DFT results

We ran r²SCAN on Ba2MgPtAu [P4/nmm, tetragonal] and found that its energy above hull (E_hull) is 57 meV per atom, its E_coh is 3.69 eV atom⁻¹, its DOS(EF) is 0.62 per eV per atom, its γ_band is 7.30 mJ/(mol K²), its ρ is 7.21 g cm⁻³ and its ΔEf with SOC is -0.683 eV atom⁻¹.
We ran r²SCAN on Hf3Pd2In3 [P-62m, hexagonal] and found that its energy above hull (E_hull) is 15 meV per atom, its E_coh is 4.82 eV atom⁻¹, its DOS(EF) is 0.58 per eV per atom, its γ_band is 10.88 mJ/(mol K²), its ρ is 11.33 g cm⁻³ and its ΔEf with SOC is -0.510 eV atom⁻¹.
We ran r²SCAN+U on SrCu7F12 [Immm, orthorhombic] and found that its energy above hull (E_hull) is 118 meV per atom, its DOS(EF) is 0.36 per eV per atom, its γ_band is 17.2 mJ/(mol K²) and its ρ is 5.26 g cm⁻³.
We ran r²SCAN+rVV10 on NaIn2UBr8 [P2/m, monoclinic] and found that its energy above hull (E_hull) is 123 meV per atom, its E_coh is 3.25 eV atom⁻¹, its DOS(EF) is 0.54 per eV per atom, its γ_band is 15.4 mJ/(mol K²), its ρ is 4.70 g cm⁻³ and its ΔEf with SOC is -1.220 eV atom⁻¹.
We ran r²SCAN+rVV10 on Ra4PoI5 [Immm] and found that its energy above hull (E_hull) is 89 meV per atom, its E_coh is 3.45 eV atom⁻¹, its DOS(EF) is 0.35 per eV per atom, its γ_band is 8.2 mJ/(mol K²), its ρ is 5.65 g cm⁻³ and its ΔEf with SOC is -1.778 eV atom⁻¹.
We ran r²SCAN on ZrPtZn5 [P4/mmm, tetragonal] and found that its energy above hull (E_hull) is 25 meV per atom, its E_coh is 3.09 eV atom⁻¹, its DOS(EF) is 0.30 per eV per atom, its γ_band is 4.97 mJ/(mol K²), its ρ is 8.74 g cm⁻³ and its ΔEf with SOC is -0.411 eV atom⁻¹.
We ran r²SCAN on Ag3Zn2Ga [Cmcm, orthorhombic] and found that its energy above hull (E_hull) is 94 meV per atom, its E_coh is 2.34 eV atom⁻¹, its DOS(EF) is 0.25 per eV per atom, its γ_band is 3.54 mJ/(mol K²) and its ρ is 8.83 g cm⁻³.
We ran r²SCAN on Ni9AlSb2 [P4/mmm, tetragonal] and found that its energy above hull (E_hull) is 17 meV per atom, its E_coh is 4.42 eV atom⁻¹, its DOS(EF) is 0.37 per eV per atom, its γ_band is 10.6 mJ/(mol K²), its ρ is 9.20 g cm⁻³ and its ΔEf with SOC is -0.207 eV atom⁻¹.
When Ba2Ag12In7 [P-6, hexagonal] is calculated with r²SCAN, the energy above hull (E_hull) is 46 meV per atom, the E_coh is 2.82 eV atom⁻¹, the DOS(EF) is 0.29 per eV per atom, the γ_band is 14.5 mJ/(mol K²) and the ρ is 8.35 g cm⁻³.
We ran r²SCAN on Pt3As2 [C2/c, monoclinic] and found that its energy above hull (E_hull) is 46 meV per atom, its E_coh is 4.88 eV atom⁻¹, its DOS(EF) is 0.32 per eV per atom, its γ_band is 3.80 mJ/(mol K²), its ρ is 14.25 g cm⁻³ and its ΔEf with SOC is -0.287 eV atom⁻¹.
When ScMgRhZn [F-43m, cubic] is calculated with r²SCAN, the energy above hull (E_hull) is 89 meV per atom, the E_coh is 3.69 eV atom⁻¹, the DOS(EF) is 0.53 per eV per atom, the γ_band is 5.04 mJ/(mol K²) and the ρ is 5.96 g cm⁻³.
When Ti3V13 [Amm2, orthorhombic] is calculated with r²SCAN, the energy above hull (E_hull) is 31 meV per atom, the E_coh is 4.65 eV atom⁻¹, the DOS(EF) is 1.18 per eV per atom, the γ_band is 44.3 mJ/(mol K²) and the ρ is 5.75 g cm⁻³.